Simulation summary

Calculations on Ba₃Gd₂P₄S₁₆ (#60) with vdW-DF2 yield a volume of the unit cell (100 atoms) of 2731 Å³.

Calculations on RbMg2AsSe (I-4m2) with r2SCAN+D3(BJ) yield a unit cell volume (Z = 2) of 314.4 Å³.

With r2SCAN, we obtain for InGa3O6 (Cm) a conventional cell volume of 228.6 Å³ and a number of atoms in the cell of 20.

With MACE-MPA-0+D3(BJ) (machine-learned potential), we obtain for InAl₂As₃ (#9) a volume of the conventional unit cell (24 atoms) of 586.8 Å³.

Calculations on Ti₆CuPd (#200) with rev-vdW-DF2 yield a volume of the conventional unit cell (8 atoms) of 124.4 Å³.

Calculations on FrScTe₂ (#194) with MS0 yield a volume of the conventional unit cell (8 atoms) of 299.1 Å³ and a volume per atom of 37.39 Å³.

Calculations on SrCa3Mg2Ir2O12 (Pn-3) with r2SCAN yield a unit cell volume (40 atoms) of 468.4 Å³.

With PBEsol, we obtain for L10 NiFe (#123) a unit cell volume of 21.72 Å³ and a number of atoms in the cell of 2.

With r2SCAN, we obtain for Sr₅Nb₅O₁₆ (#31) a unit cell volume of 745.2 Å³ and a number of formula units Z of 2.

Calculations on hübnerite (manganese(II) tungstate) with PBE yield a conventional cell volume (12 atoms) of 139.7 Å³.

With r2SCAN+rVV10, we obtain for TiCCl₅F₃ (#2) a volume of the conventional unit cell of 425.2 Å³ and a number of formula units Z of 2.

With SevenNet-0 (machine-learned potential), we obtain for Ba₃TaSn₂O₉ (#123) a unit cell volume of 222.4 Å³ and a number of atoms in the cell of 15.

Calculations on ordered K₀.₅Na₀.₅BiTi₂O₆ (#38) with PBEsol (remark: doubtful: it relaxed to a cell whose proportions differ from the given one's by over 8%) yield a conventional cell volume (40 atoms) of 498.2 Å³ and a volume per atom of 12.45 Å³.

With GFN1-xTB (tight binding), we obtain for B7N5Sb2 (I-4m2) a volume of the conventional unit cell of 263.5 Å³ and a number of atoms in the cell of 28.

With r2SCAN+rVV10, we obtain for Ni2In-type Rb2S (P63/mmc) a volume of the unit cell of 189.7 Å³ and a number of formula units Z of 2.

Calculations on Sr3ScCoO6 (R-3c) with PBE+U yield a conventional cell volume (hexagonal axes, 66 atoms) of 883.7 Å³.

With HSE06, we obtain for YTa₂Rh₃ (#123) a volume of the unit cell of 105.7 Å³ and a number of atoms in the cell of 6.

Calculations on SnPb₅C₄Ge₂ (#156) with PBEsol yield a volume of the conventional unit cell (Z = 1) of 254.4 Å³ and a volume per atom of 21.20 Å³.

Calculations on SiGeO₄ (#14) with MACE-MPA-0+D3(BJ) (machine-learned potential) yield a unit cell volume of 97.46 Å³, a number of formula units Z of 2 and a volume per atom of 8.121 Å³.

With r2SCAN, we obtain for Na6Ge2O7 (C2/c) a volume of the conventional unit cell of 816.0 Å³ and a number of formula units Z of 4.

Calculations on Y₂Cu₁₅Al₂ (#166) with r2SCAN yield a cell volume V (hexagonal axes, 57 atoms) of 781.5 Å³.

With PBEsol, we obtain for ordered Zn₀.₂₅Cd₀.₅Hg₀.₂₅Te (#111) a unit cell volume of 259.1 Å³ and a number of atoms in the cell of 8.

With GFN1-xTB (tight binding), we obtain for Co₂Ni₃Si₁₀ (#139) a cell volume of 431.2 Å³ and a number of formula units Z of 2.

Calculations on ordered MgAuAl₀.₂₅Ga₀.₇₅ (#215) with HSE06 yield a unit cell volume (12 atoms) of 241.0 Å³.

Calculations on Mo₂CoNiSi₂ (#160) with PET-OMat-S (machine-learned potential) yield a unit cell volume (hexagonal axes, 18 atoms) of 258.5 Å³ and a volume per atom of 14.36 Å³.

With r2SCAN, we obtain for Hf₃MoIr₂ (#65) a conventional cell volume of 209.4 Å³ and a number of atoms in the cell of 12.

Calculations on CaYPtGa (Amm2) with WC yield a unit cell volume (Z = 2) of 183.6 Å³.

With r2SCAN, we obtain for In₂AlP₂As (#156) a unit cell volume of 148.4 Å³ and a number of atoms in the cell of 6.

Calculations on Cs₂PbZn₂Se₄ (#12) with r2SCAN+rVV10 yield a volume of the unit cell of 542.3 Å³ and a number of formula units Z of 2.

Calculations on ZnInN (#129) with LDA yield a volume of the conventional unit cell (Z = 2) of 87.49 Å³.

Calculations on SnWS₂Te₂ (#187) with r2SCAN+rVV10 yield a unit cell volume of 144.0 Å³, a number of atoms in the cell of 6 and a volume per atom of 24.00 Å³.

Calculations on LuB₂O₄F (#38) with r2SCAN yield a unit-cell volume of 196.6 Å³, a number of atoms in the cell of 16 and a volume per atom of 12.29 Å³.